Computed values

CuPt4La2Sb3 in P-4m2; r²SCAN; states at the Fermi level: 0.39 per eV per atom
Ga2Nb3 in P4/mbm; r²SCAN; states at the Fermi level: 0.37 per eV per atom